{"compound": "NpH₃", "space_group": "P3̄m1, No. 164", "system": "+3.6% biaxial strain in the (0001) plane", "method": "DFT-PBEsol", "remark": "doubtful", "strain-induced change in total energy [meV per atom]": 15.55}
{"compound": "Ti₃Pt₂NiSi₃", "space_group": "P3m1, No. 156", "system": "+2% uniaxial strain along [11-20], other dimensions held", "method": "PET-OMat-S (machine-learned potential)", "strain-induced change in total energy [meV per atom]": 5.177, "uniaxial stress (tension positive) [GPa]": 5.053}
{"compound": "In4GaSb5", "space_group": "Imm2", "system": "-1.2% biaxial strain in the (001) plane", "method": "DFT (r2SCAN)", "strain-induced change in total energy [meV per atom]": 2.031, "average in-plane stress (σxx + σyy)/2 (tensile > 0) [GPa]": -0.822}
{"compound": "Cd2Sn2PSb3", "space_group": "C2", "system": "-1.2% biaxial strain in the (001) plane", "method": "MACE-MPA-0+D3(BJ) (machine-learned potential)", "strain-induced change in total energy [meV per atom]": 1.223, "average in-plane stress (σxx + σyy)/2 (tensile > 0) [GPa]": -0.511}
{"compound": "wurtzite CdTe", "system": "+1.2% shear strain between [11-20] and [1-100]", "method": "Stillinger-Weber (force field)", "strain-induced change in total energy [meV per atom]": 0.240, "τ [GPa]": 0.184}
{"compound": "NiAs-type BaO", "space_group": "P6₃/mmc, No. 194", "system": "-2.4% biaxial strain in the (11-20) plane", "method": "r²SCAN+rVV10", "strain-induced change in total energy [meV per atom]": 10.26, "average in-plane stress (σxx + σyy)/2 (tensile > 0) [GPa]": -3.170}
{"compound": "2H-WSe2", "space_group": "P63/mmc", "system": "+3.6% shear strain between [11-20] and [1-100]", "method": "optB88-vdW", "strain-induced change in total energy [meV per atom]": 6.148, "τ [GPa]": 2.545}
{"compound": "Mg₂PbCl₆", "space_group": "P3̄1m, No. 162", "system": "+3% biaxial strain in the (0001) plane, other dimensions held", "method": "DFT (r2SCAN)", "strain-induced change in total energy [meV per atom]": 11.98, "average in-plane stress (σxx + σyy)/2 (tensile > 0) [GPa]": 2.592}
{"compound": "AlB₄N₅", "space_group": "I4̄m2, No. 119", "system": "+2% uniaxial strain along [110], other dimensions held", "method": "DFT-PBEsol", "strain-induced change in total energy [meV per atom]": 4.772, "uniaxial stress (tension positive) [GPa]": 11.83}
{"compound": "Ga₄PAs₂Sb", "space_group": "I4̄, No. 82", "system": "-3% uniaxial strain along [110], other dimensions held", "method": "DFT-PBEsol", "strain-induced change in total energy [meV per atom]": 8.975, "uniaxial stress (tension positive) [GPa]": -4.222}
{"compound": "TiTaNiCu₂", "space_group": "P4/nmm, No. 129", "system": "-3.6% biaxial strain in the (110) plane, other dimensions held", "method": "EAM (force field)", "remark": "doubtful: it relaxed to a cell whose proportions differ from the given one's by over 8%", "strain-induced change in total energy [meV per atom]": 35.28, "average in-plane stress (σxx + σyy)/2 (tensile > 0) [GPa]": -12.16}
{"compound": "Co₄PtNi₄", "space_group": "I4/mmm, No. 139", "system": "+1.2% uniaxial strain along [100]", "method": "EAM (force field)", "strain-induced change in total energy [meV per atom]": 0.872, "uniaxial stress (tension positive) [GPa]": 2.010}
{"compound": "Li2TiN2", "space_group": "P-3m1", "system": "+2.4% uniaxial strain along [1-100]", "method": "PET-MAD-S 1.6+D3(BJ) (machine-learned potential)", "strain-induced change in total energy [meV per atom]": 5.033, "uniaxial stress (tension positive) [GPa]": 7.809}
{"compound": "EuCa6", "space_group": "R-3", "system": "-1.2% biaxial strain in the (0001) plane", "method": "PET-OMat-S (machine-learned potential)", "strain-induced change in total energy [meV per atom]": 1.467, "average in-plane stress (σxx + σyy)/2 (tensile > 0) [GPa]": -0.475}
{"compound": "rock-salt ZnO", "system": "-1% uniaxial strain along [001]", "method": "rigid-ion Morse (force field)", "strain-induced change in total energy [meV per atom]": 0.773, "uniaxial stress (tension positive) [GPa]": -2.801}
{"compound": "Ca₂NI", "space_group": "P6₃/mmc, No. 194", "system": "+1% biaxial strain in the (10-10) plane", "method": "mBEEF", "strain-induced change in total energy [meV per atom]": 1.443, "average in-plane stress (σxx + σyy)/2 (tensile > 0) [GPa]": 1.078}